With r2SCAN meta-GGA, we obtain for Co₄Ni₅ (No. 87) a mean Bader basin volume (Co) of 10.5 Å³ and a mean Bader basin volume (Ni) of 10.9 Å³.

Calculations on Sb on Si's site in amorphous HfSiO4 with HSE06 hybrid DFT (remark: this method failed its lab check; a learned potential made the glass) yield a standard deviation over sites of the transition level above valence band (+1/0) of 0.47 eV, a standard deviation over sites of the transition level above valence band (0/-1) of 0.69 eV and a standard deviation over sites of the transition level above valence band (+1/-1) of 0.53 eV.